Simulation summary

## 2L-MgPTe3
r2SCAN+rVV10 results
remark: this method failed a lab check: work of separation
work of separation: 0.253 J/m²

## Nd(0001)/Cu2ZnGeS4(110) junction
r2SCAN+rVV10 results
remark: this method failed a lab check: work of separation
work of separation: 3.01 J/m²

## PrHg(111)/SrCaSi(001) junction
r2SCAN+rVV10 results
remark: this method failed a lab check: work of separation
work of separation: 1.23 J/m²

## F-43m ZrCoBi(110) on Fd-3m La2Hf2O7(110)
r2SCAN+rVV10 results
work of separation: 1.00 J/m²
shortest distance across: 2.03 Å
interface dipole: 1.29 eV